Computed values

We ran r²SCAN+U on NaCd2MoF8 (space group Cmmm, no. 65) and found that its cadmium 4d occupation number per atom is 9.9, its DOS-weighted average of E − E_VBM over occupied Cd 4d states is -6.74 eV, its molybdenum 4d occupation number per atom is 3.8, its DOS-weighted average of E − E_VBM over occupied Mo 4d states is -2.24 eV, its fluorine 2p occupation number per atom is 5.7 and its DOS-weighted average of E − E_VBM over occupied F 2p states is -3.93 eV.
We ran r²SCAN+U on quadruple perovskite BiMn7O12 (space group C2/m, no. 12) and found that its oxygen 2p occupation number per atom is 5.1 and its occupied O 2p band center relative to the Fermi level is -4.54 eV.
When Ba6PdAgAu2 (space group R3, no. 146) is calculated with r²SCAN, the barium 5p occupation number per atom is 6.0, the occupied Ba 5p band center relative to the Fermi level is -14.45 eV, the palladium 4d occupation number per atom is 9.7, the occupied Pd 4d band center relative to the Fermi level is -2.88 eV, the silver 4d occupation number per atom is 9.9 and the occupied Ag 4d band center relative to the Fermi level is -5.06 eV.
We ran r²SCAN+U on Ca2BiCrO6 (space group P21/m, no. 11) and found that its chromium 3d occupation number per atom is 4.1, its DOS-weighted average of E − E_VBM over occupied Cr 3d states is -2.07 eV, its bismuth 6s occupation number per atom is 0.9, its DOS-weighted average of E − E_VBM over occupied Bi 6s states is -9.90 eV, its bismuth 6p occupation number per atom is 1.1 and its DOS-weighted average of E − E_VBM over occupied Bi 6p states is -5.28 eV.
We ran r²SCAN on ScMn4Al8 (space group I4/mmm, no. 139) and found that its scandium 3d occupation number per atom is 1.9, its occupied Sc 3d band center relative to the Fermi level is -1.92 eV, its manganese 3d occupation number per atom is 5.9, its occupied Mn 3d band center relative to the Fermi level is -2.35 eV, its aluminum 3p occupation number per atom is 2.3 and its occupied Al 3p band center relative to the Fermi level is -3.70 eV.
When NiRhSn2 (space group P-3m1) is calculated with r²SCAN, the nickel 3d occupation number per atom is 8.9, the occupied Ni 3d band center relative to the Fermi level is -1.95 eV, the rhodium 4d occupation number per atom is 8.5, the occupied Rh 4d band center relative to the Fermi level is -2.53 eV, the tin 5s occupation number per atom is 1.5 and the occupied Sn 5s band center relative to the Fermi level is -7.53 eV.
We ran r²SCAN+rVV10 on Eu2TeBr2 (space group R-3m) and found that its europium 5d occupation number per atom is 1.3, its europium 4f occupation number per atom is 7.0, its DOS-weighted average of E − E_VBM over occupied Eu 4f states is -0.23 eV, its tellurium 5s occupation number per atom is 1.6, its DOS-weighted average of E − E_VBM over occupied Te 5s states is -11.68 eV and its tellurium 5p occupation number per atom is 4.6.
We ran r²SCAN on TaPd9Sn2 (space group P4/mmm, no. 123) and found that its tantalum 5d occupation number per atom is 3.6, its occupied Ta 5d band center relative to the Fermi level is -3.91 eV, its palladium 4d occupation number per atom is 9.3, its occupied Pd 4d band center relative to the Fermi level is -3.50 eV, its tin 5s occupation number per atom is 1.4 and its occupied Sn 5s band center relative to the Fermi level is -8.07 eV.
We ran r²SCAN on Zr6NiSn2H10 (space group P-62c, no. 190) and found that its zirconium 4d occupation number per atom is 3.2, its occupied Zr 4d band center relative to the Fermi level is -3.16 eV, its nickel 3d occupation number per atom is 8.9, its occupied Ni 3d band center relative to the Fermi level is -2.39 eV, its tin 5s occupation number per atom is 1.3 and its occupied Sn 5s band center relative to the Fermi level is -8.22 eV.
We ran r²SCAN+U+rVV10 on Cs3KMn2Cl8 (space group P-3m1) and found that its chlorine 3p occupation number per atom is 5.7 and its DOS-weighted average of E − E_VBM over occupied Cl 3p states is -1.72 eV.
When BaAg2Ga2 (space group P4/nmm, no. 129) is calculated with r²SCAN, the barium 5p occupation number per atom is 6.0, the occupied Ba 5p band center relative to the Fermi level is -13.61 eV, the silver 4d occupation number per atom is 9.8, the occupied Ag 4d band center relative to the Fermi level is -5.12 eV, the gallium 4s occupation number per atom is 1.5 and the occupied Ga 4s band center relative to the Fermi level is -6.00 eV.
When SrPt2GaSi (space group P4/nmm, no. 129) is calculated with r²SCAN, the platinum 5d occupation number per atom is 9.0, the occupied Pt 5d band center relative to the Fermi level is -3.89 eV, the gallium 4s occupation number per atom is 1.4, the occupied Ga 4s band center relative to the Fermi level is -6.70 eV, the gallium 4p occupation number per atom is 2.3 and the occupied Ga 4p band center relative to the Fermi level is -3.27 eV.
We ran r²SCAN on Sc3Rh4 (space group R-3, no. 148) and found that its scandium 3d occupation number per atom is 1.8, its occupied Sc 3d band center relative to the Fermi level is -2.55 eV, its rhodium 4d occupation number per atom is 8.4 and its occupied Rh 4d band center relative to the Fermi level is -2.51 eV.
We ran r²SCAN on NiPt12Ga3 (space group P4/mmm) and found that its nickel 3d occupation number per atom is 8.6, its occupied Ni 3d band center relative to the Fermi level is -2.27 eV, its platinum 5d occupation number per atom is 8.9, its occupied Pt 5d band center relative to the Fermi level is -3.53 eV, its gallium 4s occupation number per atom is 1.2 and its occupied Ga 4s band center relative to the Fermi level is -7.02 eV.
When Rb2MoCl6 (space group R-3m) is calculated with r²SCAN+U+rVV10, the rubidium 4p occupation number per atom is 6.0, the DOS-weighted average of E − E_VBM over occupied Rb 4p states is -9.04 eV, the molybdenum 4d occupation number per atom is 4.4, the chlorine 3p occupation number per atom is 5.5 and the DOS-weighted average of E − E_VBM over occupied Cl 3p states is -2.01 eV.
We ran r²SCAN+rVV10 on C18H8Cl2F3N5O2 (space group P-1, no. 2) and found that its carbon 2p occupation number per atom is 2.6, its DOS-weighted average of E − E_VBM over occupied C 2p states is -5.08 eV, its hydrogen 1s occupation number per atom is 0.7, its DOS-weighted average of E − E_VBM over occupied H 1s states is -5.97 eV, its oxygen 2p occupation number per atom is 4.4 and its DOS-weighted average of E − E_VBM over occupied O 2p states is -3.39 eV.
We ran r²SCAN on SmAgSi (space group P-62m, no. 189) and found that its samarium 5d occupation number per atom is 2.2, its occupied Sm 5d band center relative to the Fermi level is -2.40 eV, its silver 4d occupation number per atom is 9.7, its occupied Ag 4d band center relative to the Fermi level is -5.10 eV, its silicon 3p occupation number per atom is 3.2 and its occupied Si 3p band center relative to the Fermi level is -2.22 eV.
When BiInF4 (space group I41/amd, no. 141) is calculated with r²SCAN, the indium 5p occupation number per atom is 0.5, the DOS-weighted average of E − E_VBM over occupied In 5p states is -4.85 eV, the fluorine 2p occupation number per atom is 5.6 and the DOS-weighted average of E − E_VBM over occupied F 2p states is -4.77 eV.
When Pt3AgGa2 (space group P4/mmm, no. 123) is calculated with r²SCAN, the platinum 5d occupation number per atom is 9.0, the occupied Pt 5d band center relative to the Fermi level is -3.84 eV, the silver 4d occupation number per atom is 9.8, the occupied Ag 4d band center relative to the Fermi level is -4.48 eV, the gallium 4s occupation number per atom is 1.0 and the occupied Ga 4s band center relative to the Fermi level is -8.42 eV.
We ran r²SCAN on Y2Cu3Al (space group P63/mmc, no. 194) and found that its yttrium 4d occupation number per atom is 2.3, its occupied Y 4d band center relative to the Fermi level is -2.17 eV, its copper 3d occupation number per atom is 9.7, its occupied Cu 3d band center relative to the Fermi level is -3.22 eV, its aluminum 3p occupation number per atom is 2.8 and its occupied Al 3p band center relative to the Fermi level is -2.53 eV.
When Cu2C5NH4SCl (space group Pc) is calculated with r²SCAN, the carbon 2p occupation number per atom is 2.6, the DOS-weighted average of E − E_VBM over occupied C 2p states is -6.30 eV, the sulfur 3p occupation number per atom is 4.5, the DOS-weighted average of E − E_VBM over occupied S 3p states is -4.73 eV, the chlorine 3p occupation number per atom is 5.6 and the DOS-weighted average of E − E_VBM over occupied Cl 3p states is -4.19 eV.
We ran r²SCAN+rVV10 on C14H13NO6 (space group P-1, no. 2) and found that its nitrogen 2p occupation number per atom is 3.0 and its DOS-weighted average of E − E_VBM over occupied N 2p states is -6.72 eV.
When Fe4CoRhSi2 (space group P-4m2, no. 115) is calculated with r²SCAN, the iron 3d occupation number per atom is 6.8, the occupied Fe 3d band center relative to the Fermi level is -2.58 eV, the cobalt 3d occupation number per atom is 7.9, the occupied Co 3d band center relative to the Fermi level is -2.43 eV, the rhodium 4d occupation number per atom is 8.4 and the occupied Rh 4d band center relative to the Fermi level is -3.68 eV.
We ran r²SCAN on BaCa2RhIn (space group P4/mmm) and found that its barium 5p occupation number per atom is 6.0, its occupied Ba 5p band center relative to the Fermi level is -14.60 eV, its rhodium 4d occupation number per atom is 8.9, its occupied Rh 4d band center relative to the Fermi level is -2.11 eV, its indium 5s occupation number per atom is 1.5 and its occupied In 5s band center relative to the Fermi level is -5.34 eV.
We ran r²SCAN on SrCrNiAs2 (space group I-4m2, no. 119) and found that its arsenic 4p occupation number per atom is 4.2 and its occupied As 4p band center relative to the Fermi level is -3.60 eV.
When Na3InV2O8 (space group C2/m, no. 12) is calculated with r²SCAN, the indium 5s occupation number per atom is 0.5, the DOS-weighted average of E − E_VBM over occupied In 5s states is -5.01 eV, the indium 5p occupation number per atom is 0.7, the DOS-weighted average of E − E_VBM over occupied In 5p states is -3.43 eV, the vanadium 3d occupation number per atom is 3.0 and the DOS-weighted average of E − E_VBM over occupied V 3d states is -2.89 eV.
When La2Ir5Ge4 (space group Fmmm, no. 69) is calculated with r²SCAN, the germanium 4s occupation number per atom is 1.4, the occupied Ge 4s band center relative to the Fermi level is -9.83 eV, the germanium 4p occupation number per atom is 2.7 and the occupied Ge 4p band center relative to the Fermi level is -4.36 eV.
We ran r²SCAN on Gd3Mg3HgIn2 (space group P-62m, no. 189) and found that its gadolinium 5d occupation number per atom is 2.3, its occupied Gd 5d band center relative to the Fermi level is -1.49 eV, its gadolinium 4f occupation number per atom is 7.0, its occupied Gd 4f band center relative to the Fermi level is -5.61 eV, its mercury 5d occupation number per atom is 9.9 and its occupied Hg 5d band center relative to the Fermi level is -7.72 eV.
When CaBO2(OH) (space group P21) is calculated with r²SCAN, the hydrogen 1s occupation number per atom is 0.4, the DOS-weighted average of E − E_VBM over occupied H 1s states is -7.15 eV, the boron 2p occupation number per atom is 1.1, the DOS-weighted average of E − E_VBM over occupied B 2p states is -4.23 eV, the oxygen 2p occupation number per atom is 5.1 and the DOS-weighted average of E − E_VBM over occupied O 2p states is -2.77 eV.
We ran r²SCAN+U on Li2PbNiO4 (space group Imma, no. 74) and found that its oxygen 2p occupation number per atom is 5.1 and its DOS-weighted average of E − E_VBM over occupied O 2p states is -2.62 eV.
We ran r²SCAN on Sc2PdIn (space group P4/mmm) and found that its scandium 3d occupation number per atom is 1.8, its occupied Sc 3d band center relative to the Fermi level is -2.08 eV, its palladium 4d occupation number per atom is 9.3, its occupied Pd 4d band center relative to the Fermi level is -3.71 eV, its indium 5s occupation number per atom is 1.2 and its occupied In 5s band center relative to the Fermi level is -5.91 eV.
We ran r²SCAN on ordered Ba2Sn0.5Ge0.5 (space group C2/c, no. 15) and found that its germanium 4s occupation number per atom is 1.8, its occupied Ge 4s band center relative to the Fermi level is -7.36 eV, its germanium 4p occupation number per atom is 4.1 and its occupied Ge 4p band center relative to the Fermi level is -1.14 eV.